DFT results

Compound & Space group & Functional & Result \\
\hline
CeFe2CP & Cmcm & r2SCAN meta-GGA & unit cell volume 276.4 Å³; number of formula units Z 4 \\
rhombohedral Th3Pd4 & R-3 & r2SCAN+rVV10 & unit cell volume (hexagonal axes, Z = 6) 941.6 Å³ \\
orthorhombic BeHg3S2Se2 & Fmm2 & HSE06 hybrid DFT & unit cell volume 767.3 Å³; number of formula units Z 4; volume per atom 23.98 Å³ \\
cubic Fe6AlSnC2 & Fm-3m & GGA-PBEsol & unit cell volume 417.6 Å³; number of atoms in the cell 40; volume per atom 10.44 Å³ \\
monoclinic CaCdAl8O14 & C2 & MACE-MPA-0 (machine-learned potential) & unit cell volume (48 atoms) 610.0 Å³ \\
tetragonal Mg2CdAs2 & P-4m2 & PW91 & unit cell volume (Z = 1) 110.7 Å³ \\
tetragonal Zr2Nb & I4/mmm & BEEF-vdW & unit cell volume 128.0 Å³; number of atoms in the cell 6; volume per atom 21.33 Å³ \\
tetragonal InVO4 & P-421m & SevenNet-0 (machine-learned potential) & unit cell volume (Z = 2) 142.5 Å³ \\